Simulation summary

orthorhombic scandium molybdate, F atom occupying an O lattice site (FO), Wyckoff position 8d at (0.17, 0.36, 0.2) by r2SCAN with HSE06 band edges (remark: further charges may be stable) → unpaired-electron count n_unp at a net charge of +1 0.00, unpaired-electron count n_unp at a net charge of 0 1
ZnAu2F8 (P2_1/c), Li atom occupying a Zn lattice site (LiZn) by r2SCAN with HSE06 band edges (remark: further charges may be stable) → unpaired-electron count n_unp at a net charge of 0 1, unpaired-electron count n_unp at a net charge of -1 0.00
C15H12Br2N2O3 (Cc), F atom occupying an O lattice site (FO), on the 4a site, fractional coordinates 0.22, 0.09, 0.71 by r2SCAN+rVV10 with HSE06 band edges → unpaired-electron count n_unp at a net charge of +1 0.00, unpaired-electron count n_unp at a net charge of 0 1
SrCaMgSbAs (Cmc21), Ni on Mg's site by r2SCAN+rVV10 with HSE06 band edges → unpaired-electron count n_unp at a net charge of +1 3, unpaired-electron count n_unp at a net charge of 0 2, unpaired-electron count n_unp at a net charge of -1 1
Te4O9 (R-3), N atom occupying an O lattice site (NO), 18f lattice site located at 0.03, 0.77, 0.55 by r2SCAN+rVV10 with HSE06 band edges (remark: further charges may be stable) → unpaired-electron count n_unp at a net charge of +3 0.00, unpaired-electron count n_unp at a net charge of +2 1, unpaired-electron count n_unp at a net charge of +1 0.00, unpaired-electron count n_unp at a net charge of -1 0.00
HfSnSi2O7 (C2), Hf vacancy (VHf) by r2SCAN with HSE06 band edges (remark: further charges may be stable) → unpaired-electron count n_unp at a net charge of 0 0.00, unpaired-electron count n_unp at a net charge of -3 1, unpaired-electron count n_unp at a net charge of -4 0.00
sodium metaphosphate (P-1), N atom occupying an O lattice site (NO), 2i site at (0.13, 0.91, 0.24) by r2SCAN with HSE06 band edges (remark: further charges may be stable) → unpaired-electron count n_unp at a net charge of 0 1, unpaired-electron count n_unp at a net charge of -1 0.00
magnesite (magnesium carbonate), Cu interstitial (Cu_i) by r2SCAN with HSE06 band edges (remark: further charges may be stable) → unpaired-electron count n_unp at a net charge of +2 1, unpaired-electron count n_unp at a net charge of +1 0.00, unpaired-electron count n_unp at a net charge of 0 1, unpaired-electron count n_unp at a net charge of -1 0.00
Zn2GeSiN4 (I-4), Ge vacancy (VGe) by r2SCAN with HSE06 band edges (remark: further charges may be stable) → unpaired-electron count n_unp at a net charge of -4 0.00
magnesium selenate (Pnma), Al atom occupying a Mg lattice site (AlMg) by r2SCAN with HSE06 band edges → unpaired-electron count n_unp at a net charge of +1 0.00, unpaired-electron count n_unp at a net charge of 0 1, unpaired-electron count n_unp at a net charge of -1 0.00, unpaired-electron count n_unp at a net charge of -2 1, unpaired-electron count n_unp at a net charge of -3 0.00
InAl4Sb5 (Imm2), Co atom occupying an In lattice site (CoIn) by r2SCAN+rVV10 with HSE06 band edges → unpaired-electron count n_unp at a net charge of 0 2, unpaired-electron count n_unp at a net charge of -1 3, unpaired-electron count n_unp at a net charge of -2 2
indium antimonate (P2_1/c), Si atom occupying a Sb lattice site (SiSb) by r2SCAN with HSE06 band edges → unpaired-electron count n_unp at a net charge of 0 1, unpaired-electron count n_unp at a net charge of -1 0.00
orthopyroxene magnesium metagermanate, Mg vacancy (VMg), 8c site (0.16, 0.12, 0.51) by r2SCAN with HSE06 band edges (remark: further charges may be stable) → unpaired-electron count n_unp at a net charge of +2 0.00, unpaired-electron count n_unp at a net charge of 0 2, unpaired-electron count n_unp at a net charge of -1 1, unpaired-electron count n_unp at a net charge of -2 0.00
Zn3Mo2O9 (P2_1/m), Zn vacancy (VZn), on the 2e position, fractional coordinates 0.1, 0.25, 0.76 by r2SCAN with HSE06 band edges → unpaired-electron count n_unp at a net charge of +2 0.00, unpaired-electron count n_unp at a net charge of +1 1, unpaired-electron count n_unp at a net charge of 0 0.00, unpaired-electron count n_unp at a net charge of -1 1, unpaired-electron count n_unp at a net charge of -2 0.00
Y2MoO3(SeO3)3 (P-1), F on O's site, site 2i at 0.08 0.6 0.38 by r2SCAN with HSE06 band edges → unpaired-electron count n_unp at a net charge of +1 0.00, unpaired-electron count n_unp at a net charge of 0 1, unpaired-electron count n_unp at a net charge of -1 0.00
tetragonal strontium hafnate (I4/mcm), Al atom occupying a Hf lattice site (AlHf) by r2SCAN with HSE06 band edges (remark: further charges may be stable; The perfect crystal gains by a distortion that a defect or a carrier set off in another calculation, so it is probably unstable at 0 K, and these numbers are for the undistorted form) → unpaired-electron count n_unp at a net charge of +1 0.00, unpaired-electron count n_unp at a net charge of 0 1, unpaired-electron count n_unp at a net charge of -1 0.00
Ba2BiTaO6 (C2/m), La on Ba's site by r2SCAN with HSE06 band edges (remark: The perfect crystal gains by a distortion that a defect or a carrier set off in another calculation, so it is probably unstable at 0 K, and these numbers are for the undistorted form) → unpaired-electron count n_unp at a net charge of +1 0.00, unpaired-electron count n_unp at a net charge of 0 1, unpaired-electron count n_unp at a net charge of -1 0.00
MgSn2O5 (Cmcm), Mg vacancy (VMg) by r2SCAN with HSE06 band edges → unpaired-electron count n_unp at a net charge of +3 1, unpaired-electron count n_unp at a net charge of +2 0.00, unpaired-electron count n_unp at a net charge of +1 1, unpaired-electron count n_unp at a net charge of 0 0.00, unpaired-electron count n_unp at a net charge of -1 1, unpaired-electron count n_unp at a net charge of -2 0.00
Ba3ThSe5S2 (Imm2), Th vacancy by r2SCAN+rVV10 with HSE06 band edges (remark: further charges may be stable) → unpaired-electron count n_unp at a net charge of -4 0.00
α-silicon nitride, As atom occupying a N lattice site (AsN), 6c site (0.0, 0.69, 0.04) by r2SCAN with HSE06 band edges (remark: further charges may be stable) → unpaired-electron count n_unp at a net charge of +4 0.00, unpaired-electron count n_unp at a net charge of +2 0.00, unpaired-electron count n_unp at a net charge of +1 1, unpaired-electron count n_unp at a net charge of 0 0.00, unpaired-electron count n_unp at a net charge of -2 0.00, unpaired-electron count n_unp at a net charge of -3 1
trirutile zinc antimonate, Zn antisite on the Sb site (ZnSb) by r2SCAN with HSE06 band edges → unpaired-electron count n_unp at a net charge of +1 4, unpaired-electron count n_unp at a net charge of 0 3, unpaired-electron count n_unp at a net charge of -1 2, unpaired-electron count n_unp at a net charge of -2 1, unpaired-electron count n_unp at a net charge of -3 0.00
Cu3PSe2S2 (Pmn2_1), Ni atom occupying a Cu lattice site (NiCu), 4b site (0.25, 0.34, 0.46) by r2SCAN with HSE06 band edges → unpaired-electron count n_unp at a net charge of 0 1, unpaired-electron count n_unp at a net charge of -1 0.00
Ga3O3(PO4) (R3m), V on Ga's site by r2SCAN with HSE06 band edges → unpaired-electron count n_unp at a net charge of +2 0.00, unpaired-electron count n_unp at a net charge of +1 1, unpaired-electron count n_unp at a net charge of 0 2
witherite (BaCO3) (Pnma), interstitial Ba by r2SCAN with HSE06 band edges (remark: further charges may be stable) → unpaired-electron count n_unp at a net charge of +2 0.00, unpaired-electron count n_unp at a net charge of +1 1
C14H8Cu2N6O (C2/c), O vacancy (VO) by r2SCAN+rVV10 with HSE06 band edges (remark: further charges may be stable) → unpaired-electron count n_unp at a net charge of -1 1
Al8SbAs7 (F-43m), Sb vacancy (VSb) by r2SCAN with HSE06 band edges (remark: further charges may be stable) → unpaired-electron count n_unp at a net charge of +3 0.00, unpaired-electron count n_unp at a net charge of +1 0.00, unpaired-electron count n_unp at a net charge of 0 1, unpaired-electron count n_unp at a net charge of -1 0.00
tetragonal copper cadmium germanium selenide, Ge antisite on the Cu site (GeCu) by r2SCAN with HSE06 band edges (remark: further charges may be stable) → unpaired-electron count n_unp at a net charge of +3 0.00, unpaired-electron count n_unp at a net charge of +2 1, unpaired-electron count n_unp at a net charge of +1 0.00
orthorhombic antiperovskite Ca3SiO (Pnma), vanadium atom occupying a Ca lattice site, 4c site (-0.0, 0.25, 0.04) by r2SCAN with HSE06 band edges → unpaired-electron count n_unp at a net charge of 0 3
Ba6SnNb4O18 (R-3m), Sb on Sn's site by r2SCAN with HSE06 band edges → unpaired-electron count n_unp at a net charge of +1 0.00, unpaired-electron count n_unp at a net charge of 0 1
zinc metavanadate (Pbcn), Mo atom occupying a vanadium lattice site (Mo_V) by r2SCAN with HSE06 band edges (remark: further charges may be stable) → unpaired-electron count n_unp at a net charge of +1 0.00, unpaired-electron count n_unp at a net charge of 0 1
MgZnSe2 (I-42d), Se vacancy (VSe) by r2SCAN+rVV10 with HSE06 band edges → unpaired-electron count n_unp at a net charge of +2 0.00, unpaired-electron count n_unp at a net charge of 0 0.00, unpaired-electron count n_unp at a net charge of -1 1
W7MoSe16 (P-6m2), F atom occupying a Se lattice site (FSe), 6n position, fractional coordinates 0.5, 0.5, 0.37 by r2SCAN+rVV10 with HSE06 band edges → unpaired-electron count n_unp at a net charge of +1 0.00, unpaired-electron count n_unp at a net charge of 0 1, unpaired-electron count n_unp at a net charge of -1 0.00